Computed values

amorphous Si74Mg26 oxide
functional: r2SCAN with HSE06's shift
remark: a learned potential made the glass
computed Tauc gap: 6.373 eV
refractive index at 633 nm: 1.525

Ag3Ga8Al2 in C2/m, no. 12
functional: DFT (r2SCAN)
plasma frequency: 5.69 eV
rms Fermi velocity: 8.34 ×10⁵ m/s
resistivity times mean free path: 13.6 ×10⁻¹⁶ Ω m²
lowest plasma frequency: 5.09 eV
highest plasma frequency: 6.46 eV
resistivity times mean free path along best axis: 11.0 ×10⁻¹⁶ Ω m²

half-Heusler HfNiSn in F-43m, Sb on Sn's site
functional: r2SCAN with HSE06 band edges
remark: further charges may be stable; Its formation energy is below zero at every Fermi level, so either the crystal takes up this defect in bulk, or a competing phase that would limit it isn't listed
transition level above valence band (+1/0): 0.45 eV
transition level below conduction band (+1/0): 0.01 eV

ZrNiGe half-Heusler, n-type conduction
functional: r2SCAN + spin-orbit coupling
remark: The undoped crystal's own electrons and holes change the coefficient by 10 μV/K or more up to 10¹⁸ per cm³ at 600 K and up to 10¹⁹ at 900 K, and the second set's often at heavier doping and lower temperature too. Those values hang on the gap, and on giving electrons and holes the same relaxation time. HSE06 gives these bands a gap of 0.82 eV
Seebeck coefficient at 900 K (doping 1e+18 per cm³): -206 μV/K
Seebeck coefficient at 900 K (doping 1e+19 per cm³): -463 μV/K
Seebeck coefficient at 900 K (doping 1e+20 per cm³): -327 μV/K
Seebeck coefficient at 900 K (doping 1e+21 per cm³): -145 μV/K

cotunnite-type tin(II) chloride in Pnma, no. 62
functional: r2SCAN+rVV10
lowest optical phonon at the zone centre (negative if imaginary): 14.26 cm⁻¹

Sr3Al2As4 in C2/c, no. 15, substitutional C on the As site, site 8f at 0.16 0.08 0.57
functional: r2SCAN+rVV10 with HSE06 band edges
remark: further charges may be stable
transition level above valence band (0/-1): 0.19 eV
transition level below conduction band (0/-1): 1.59 eV

Sr2IrP in Amm2, no. 38
functional: r2SCAN+rVV10
interband ε2 (0.5 eV): 25
interband ε2 (0.75 eV): 12
interband ε2 (1 eV): 8.1
interband ε2 (1.25 eV): 8.5
interband ε2 (1.5 eV): 9.6
interband ε2 (2 eV): 11

BaSmCuTeSe2 in Cmcm, no. 63
functional: r2SCAN+rVV10
electron mass (along a): 0.32 m_e
electron mass (along c): 0.88 m_e
electron mass (along b): 1.3 m_e

MgHf6Zr in Amm2, no. 38
functional: DFT (r2SCAN)
mean interband ε2 from 800 to 2500 nm: 47

NiCoSe4 in P2/m
functional: DFT (r2SCAN)
volume: 18 Å³ per atom

Ta4VRu3 in P4/mmm
functional: DFT (r2SCAN)
states at the Fermi level: 0.50 per eV per atom

I-42m Cu2ZnGeS4(001)/Pca21 ZrO2(100) junction
functional: r2SCAN+rVV10
work of separation: 0.910 J/m²
shortest distance across: 2.00 Å
interface dipole: 0.179 eV